First-principles data

W4ZnGeC2 (P-6m2) by PET-OMAD-S (machine-learned potential) → mean atomic volume 13.2 A^3/atom
YPd7Si2 (I4/mmm) by DFT-r2SCAN → average Bader charge of Y 1.74 e, average Bader charge of Pd -0.51 e, average Bader charge of Si 0.92 e
CrMnCuAu (I-4m2) by DFT-r2SCAN → calculated electronic band gap 0.00 eV
barium lanthanum indate (P2_1/c) by DFT-r2SCAN → Fröhlich coupling constant α for electrons 2.02, polaronic binding energy of a conduction electron 110 meV, polaronic electron mass 0.60 m_0, Fröhlich polaron coupling constant for holes 4.07, hole polaron binding energy 230 meV, average longitudinal optical (LO) phonon energy 53 meV
double perovskite Ca2NiWO6(10-1) surface, terminated by O over O by r2SCAN+U → surface relaxation Δz of the outer O atoms (relative to the slab center, outward positive) -0.04 Å
ordered Sb2Se0.75S2.25 (P-1), copper interstitial (Cu_i) by the study of a defect in HSE06 (with r2SCAN+rVV10's lattice and size correction) → donor level below the CBM (HSE06) 0.51 eV, defect acceptor charge transition level (CTL) relative to E_V from the HSE06 hybrid functional 1.28 eV, deepest defect level from the nearest band edge (HSE06) 0.51 eV
Ag2CdGeS4 (Pna21) by DFT-r2SCAN → percent change in lattice parameter a per 1% change in volume 0.30, relative change in lattice constant b (%) for a volume expansion of 1% 0.43, percent expansion of the c axis for 1% volume expansion 0.27
MnRh2Te4 (Fd-3m) by r2SCAN+rVV10 shifted to the HSE06 gap → linear absorption coefficient (direct transitions, 589 nm) 80 per μm, theoretical maximum power conversion efficiency of a 0.5 μm thick solar cell from direct absorption 15.2 %